When YScNi2 (Amm2) is calculated with r2SCAN meta-GGA, the electrons per atom (filled shells, Y 4d) is 2.3, the band centre from the Fermi level (filled shells, Y 4d) is -2.11 eV, the electrons per atom (filled shells, Sc 3d) is 1.8, the band centre from the Fermi level (filled shells, Sc 3d) is -1.83 eV, the electrons per atom (filled shells, Ni 3d) is 8.9 and the band centre from the Fermi level (filled shells, Ni 3d) is -1.92 eV.